## cadmium pyroborate in P-1, H interstitial defect
DD-RSH-CAM results
(1+/1-) CTL above the VBM: 5.31 eV
(1+/1-) CTL below the CBM: 0.96 eV

## C22H12S2 in P1
DFT-LDA results
mh* (harmonic average over directions): 1.790 m_0